Compound	Symmetry	Method	Result
tetragonal tungsten trioxide	P4/ncc	PET-OMAD-S (machine-learned potential)	unit cell volume (16 atoms) 218.6 Å³; volume per atom 13.66 Å³
Bi<sub>2</sub>ClO<sub>4</sub>Y	P4/mmm	DFT-r2SCAN	unit cell volume 133.8 Å³; number of atoms in the cell 8
CrLiO<sub>4</sub>P	Fdd2	r2SCAN+U+rVV10	unit cell volume 580.2 Å³; number of atoms in the cell 56; volume per atom 10.36 Å³
Hf<sub>3</sub>InSe<sub>6</sub>	P-31m	r2SCAN+rVV10	unit cell volume 285.7 Å³; number of atoms in the cell 10; volume per atom 28.57 Å³
AuIn<sub>2</sub>PtTi<sub>2</sub>	P-6m2	DFT-HSE06	unit cell volume 107.6 Å³; number of atoms in the cell 6
SiTa<sub>5</sub>	Cmmm	DFT-PBEsol	unit cell volume (12 atoms) 202.7 Å³; volume per atom 16.90 Å³
HfPt<sub>2</sub>Si<sub>2</sub>Ta	Pmn2<sub>1</sub>	vdW-DF3-opt1	unit cell volume 185.3 Å³; number of atoms in the cell 12
RhCuAl4	P4/mmm	MACE-MPA-0 (machine-learned potential)	unit cell volume (6 atoms) 99.67 Å³
beta-InSe	P63/mmc	r2SCAN+D3(BJ)-ATM+SOC	unit cell volume 238.7 Å³; number of formula units Z 4
Mo<sub>2</sub>Pt<sub>2</sub>Ta<sub>3</sub>Ti	I4mm	EAM (force field)	unit cell volume (16 atoms) 270.8 Å³; volume per atom 16.93 Å³
Sr<sub>2</sub>V<sub>2</sub>O<sub>7</sub> (strontium pyrovanadate)	C2/m	DFT-r2SCAN	unit cell volume 361.7 Å³; number of atoms in the cell 22
Pd8Zn2Sb	C2/m	DFT-PBEsol	unit cell volume 325.3 Å³; number of formula units Z 2; volume per atom 14.79 Å³